Simulation summary

With r2SCAN, we obtain for Rh₄CuZn₃ [I4/mmm] an energy above hull of 47 meV/atom, a cohesive energy of 4.04 eV/atom, a states at Fermi level of 0.95 per eV per atom, an unenhanced Sommerfeld coefficient of 17.84 mJ/(mol K²) and a density of 10.58 g/cm³. Calculations on Li₃Pt₂In₃ [R3m] with r2SCAN yield an energy above hull of 0.0 meV/atom, a cohesive energy of 3.55 eV/atom, a states at Fermi level of 0.30 per eV per atom, an unenhanced Sommerfeld coefficient of 5.76 mJ/(mol K²), a density of 9.34 g/cm³ and a formation energy with spin-orbit coupling of -0.624 eV/atom. With r2SCAN, we obtain for Pd₆Cu₅Ge [Immm] an energy above hull of 0.0 meV/atom, a cohesive energy of 4.25 eV/atom, a states at Fermi level of 0.23 per eV per atom, an unenhanced Sommerfeld coefficient of 6.5 mJ/(mol K²) and a density of 10.64 g/cm³. Calculations on Np3AmO8 [R-3m] with r2SCAN yield an energy above hull of 6 meV/atom, a cohesive energy of 6.73 eV/atom, a states at Fermi level of 0.67 per eV per atom, an unenhanced Sommerfeld coefficient of 18.8 mJ/(mol K²), a density of 11.33 g/cm³ and a formation energy with spin-orbit coupling of -3.584 eV/atom. Calculations on Ta₁₄W [P4₂/mnm] with r2SCAN yield an energy above hull of 2 meV/atom, a cohesive energy of 7.98 eV/atom, a states at Fermi level of 0.64 per eV per atom, an unenhanced Sommerfeld coefficient of 22.5 mJ/(mol K²), a density of 16.45 g/cm³ and a formation energy with spin-orbit coupling of -0.025 eV/atom. Calculations on C40 vanadium digermanide (VGe2) [P6₄22] with r2SCAN yield an energy above hull of 95 meV/atom, a cohesive energy of 4.27 eV/atom, a states at Fermi level of 0.38 per eV per atom, an unenhanced Sommerfeld coefficient of 2.70 mJ/(mol K²) and a density of 7.52 g/cm³. Calculations on Nb₂VB₄ [Immm] with r2SCAN yield an energy above hull of 73 meV/atom, a cohesive energy of 6.82 eV/atom, a states at Fermi level of 0.37 per eV per atom, an unenhanced Sommerfeld coefficient of 6.09 mJ/(mol K²) and a density of 6.71 g/cm³. With r2SCAN, we obtain for Pu2O2Cl [P-3m1] an energy above hull of 0.0 meV/atom, a cohesive energy of 5.74 eV/atom, a states at Fermi level of 0.55 per eV per atom, an unenhanced Sommerfeld coefficient of 6.50 mJ/(mol K²), a density of 9.67 g/cm³ and a formation energy with spin-orbit coupling of -2.966 eV/atom. With r2SCAN, we obtain for ScOsB2 [Pnma] an energy above hull of 0.0 meV/atom, a cohesive energy of 6.87 eV/atom, a states at Fermi level of 0.32 per eV per atom, an unenhanced Sommerfeld coefficient of 2.96 mJ/(mol K²), a density of 9.47 g/cm³ and a formation energy with spin-orbit coupling of -0.734 eV/atom. With r2SCAN, we obtain for Ni₆Si₂P [P6̄2m] an energy above hull of 0.0 meV/atom, a cohesive energy of 5.05 eV/atom, a states at Fermi level of 0.21 per eV per atom, an unenhanced Sommerfeld coefficient of 4.50 mJ/(mol K²) and a density of 7.45 g/cm³. Calculations on Y₃Mg₃RhCu₂ [P6̄2m] with r2SCAN yield an energy above hull of 32 meV/atom, a cohesive energy of 3.74 eV/atom, a states at Fermi level of 0.94 per eV per atom, an unenhanced Sommerfeld coefficient of 19.98 mJ/(mol K²) and a density of 4.95 g/cm³. Calculations on BaZn₅Ga₇ [Imm2] with r2SCAN yield an energy above hull of 129 meV/atom, a cohesive energy of 2.34 eV/atom, a states at Fermi level of 0.31 per eV per atom, an unenhanced Sommerfeld coefficient of 9.5 mJ/(mol K²) and a density of 6.67 g/cm³. Calculations on Sc₈Ge₃SbTe₄ [R3̄m] with r2SCAN yield an energy above hull of 13 meV/atom, a cohesive energy of 4.68 eV/atom, a states at Fermi level of 0.20 per eV per atom, an unenhanced Sommerfeld coefficient of 7.5 mJ/(mol K²), a density of 5.24 g/cm³ and a formation energy with spin-orbit coupling of -1.204 eV/atom. With r2SCAN, we obtain for MgPd₄Zn₂Ga [P4/mmm] an energy above hull of 10 meV/atom, a cohesive energy of 3.63 eV/atom, a states at Fermi level of 0.28 per eV per atom, an unenhanced Sommerfeld coefficient of 5.28 mJ/(mol K²) and a density of 9.35 g/cm³. Calculations on ordered Hf₀.₅Zr₀.₅Co [Cmcm] with r2SCAN yield an energy above hull of 2 meV/atom, a cohesive energy of 5.74 eV/atom, a states at Fermi level of 0.45 per eV per atom, an unenhanced Sommerfeld coefficient of 2.12 mJ/(mol K²), a density of 9.92 g/cm³ and a formation energy with spin-orbit coupling of -0.368 eV/atom. Calculations on HfRh3Ge2 [P63/mmc] with r2SCAN yield an energy above hull of 9 meV/atom, a cohesive energy of 5.86 eV/atom, a states at Fermi level of 0.26 per eV per atom, an unenhanced Sommerfeld coefficient of 3.66 mJ/(mol K²), a density of 11.56 g/cm³ and a formation energy with spin-orbit coupling of -0.784 eV/atom. Calculations on Sr₂Rh₅Bi₄ [Fmmm] with r2SCAN yield an energy above hull of 112 meV/atom, a cohesive energy of 3.96 eV/atom, a states at Fermi level of 0.51 per eV per atom, an unenhanced Sommerfeld coefficient of 13.3 mJ/(mol K²), a density of 9.66 g/cm³ and a formation energy with spin-orbit coupling of -0.286 eV/atom. Calculations on ZrPTe [Immm] with r2SCAN yield an energy above hull of 19 meV/atom, a cohesive energy of 4.85 eV/atom, a states at Fermi level of 0.08 per eV per atom, an unenhanced Sommerfeld coefficient of 0.54 mJ/(mol K²), a density of 5.92 g/cm³ and a formation energy with spin-orbit coupling of -1.062 eV/atom. With r2SCAN+rVV10, we obtain for La₅GeS₅ [C2/m] an energy above hull of 80 meV/atom, a cohesive energy of 5.87 eV/atom, a states at Fermi level of 0.25 per eV per atom, an unenhanced Sommerfeld coefficient of 6.4 mJ/(mol K²) and a density of 4.87 g/cm³. With r2SCAN, we obtain for Au2Zn [P63/mmc] an energy above hull of 14 meV/atom, a cohesive energy of 2.94 eV/atom, a states at Fermi level of 0.27 per eV per atom, an unenhanced Sommerfeld coefficient of 1.89 mJ/(mol K²), a density of 15.51 g/cm³ and a formation energy with spin-orbit coupling of -0.169 eV/atom. Calculations on Zr₇Zn [Fm3̄m] with r2SCAN yield an energy above hull of 136 meV/atom, a cohesive energy of 5.11 eV/atom, a states at Fermi level of 1.59 per eV per atom, an unenhanced Sommerfeld coefficient of 30.00 mJ/(mol K²) and a density of 6.59 g/cm³. With r2SCAN, we obtain for MnNi12In3 [P4/mmm] an energy above hull of 61 meV/atom, a cohesive energy of 4.21 eV/atom, a states at Fermi level of 0.63 per eV per atom, an unenhanced Sommerfeld coefficient of 23.7 mJ/(mol K²) and a density of 9.32 g/cm³. With r2SCAN, we obtain for La₂MgSn [Fm3̄m] an energy above hull of 98 meV/atom, a cohesive energy of 3.72 eV/atom, a states at Fermi level of 0.63 per eV per atom, an unenhanced Sommerfeld coefficient of 5.92 mJ/(mol K²), a density of 5.70 g/cm³ and a formation energy with spin-orbit coupling of -0.509 eV/atom. With r2SCAN, we obtain for Eu₃Pd₄As₄ [Pmmm] an energy above hull of 0.0 meV/atom, a cohesive energy of 4.17 eV/atom, a states at Fermi level of 0.69 per eV per atom, an unenhanced Sommerfeld coefficient of 17.8 mJ/(mol K²) and a density of 8.58 g/cm³.